Simulation summary

| Compound | Symmetry | Functional | Energy of the self-trapped hole level above the valence band maximum [eV] | E_ST(h⁺) [eV] |
|---|---|---|---|---|
| Mg2GeO4 | Fd-3m, no. 227 | r2SCAN | 1.87 | 0.64 |